Computed values

Crystal	Symmetry	Method	Result
alpha-PbO2-type germanium(IV) oxide	-	TM	cell volume V 111.6 Å³; number of atoms in the cell 12; volume per atom 9.300 Å³
Hf4GeSi3	#11	DFT-r2SCAN	cell volume V (16 atoms) 275.4 Å³; volume per atom 17.21 Å³
TiTaCo2	P4/mmm	EAM (force field)	cell volume V (4 atoms) 56.12 Å³; volume per atom 14.03 Å³
zinc disulfide (ZnS2)	#205	r²SCAN+D4	cell volume V (Z = 4) 207.6 Å³
GaFe3Si2	#164	DFT-r2SCAN	cell volume V 63.60 Å³; number of atoms in the cell 6
NbV3N4	#123	DFT-PBEsol	cell volume V 72.56 Å³; number of atoms in the cell 8
Mo9V2Ti	#71	DFT-HSE06	cell volume V (Z = 2) 358.9 Å³
AlHF2	#15	DFT-PBEsol	cell volume V 167.3 Å³; number of atoms in the cell 16
D1a Ni4Mo	-	DFT-r2SCAN	cell volume V 113.3 Å³; number of atoms in the cell 10; volume per atom 11.33 Å³
SnGaMn6C2	#123	DFT-PBEsol	cell volume V 110.0 Å³; number of atoms in the cell 10
Ru3Pt2ZnO12	#113	DFT-r2SCAN	cell volume V 383.8 Å³; number of formula units Z 2
ZnHg3Se4	#160	DFT-PBEsol	cell volume V (hexagonal axes) 651.7 Å³; number of formula units Z 3
Co6YLa	#160	DFT-r2SCAN	cell volume V (hexagonal axes) 1099 Å³; number of atoms in the cell 72
Co3Zr2Sb2	#115	DFT-r2SCAN	cell volume V (7 atoms) 118.0 Å³; volume per atom 16.85 Å³
anatase titanium(IV) oxide	-	MACE-MPA-0+D3(BJ) (machine-learned potential)	cell volume V (Z = 4) 139.0 Å³
HgGeTeO6	#149	DFT-r2SCAN	cell volume V 111.5 Å³; number of formula units Z 1; volume per atom 12.39 Å³
InSb3SeTe5	#8	DFT (LDA)	cell volume V 602.4 Å³; number of formula units Z 2
germanium(IV) selenide (GeSe2)	#152	PBEsol+D3(BJ)	cell volume V (9 atoms) 218.4 Å³
CsAs3O6	C2/c	DFT-HSE06	cell volume V 2136 Å³; number of formula units Z 8
Sn2GeS3	P-3m1	DFT-r2SCAN	cell volume V 136.4 Å³; number of atoms in the cell 6
La8P2Te4SeS	#12	DFT-HSE06	cell volume V (32 atoms) 968.6 Å³
CaLuNO	Pmma	rev-vdW-DF2	cell volume V 128.7 Å³; number of atoms in the cell 8
BiSn3Pt4Sr2	#115	DFT-r2SCAN	cell volume V (Z = 1) 238.7 Å³
ZrCuGeP	P4/nmm	DFT-r2SCAN	cell volume V 125.6 Å³; number of atoms in the cell 8; volume per atom 15.70 Å³